Calculated properties

r2SCAN gives tetragonal Ni4Pd (I4/mmm) a unit cell volume (10 atoms) of 115.0 Å³ and a volume per atom of 11.50 Å³.

SevenNet-0+D3(BJ) (machine-learned potential) gives orthorhombic SrGeSn2O6 (Imm2) a unit cell volume of 275.3 Å³, a number of formula units Z of 2 and a volume per atom of 13.77 Å³.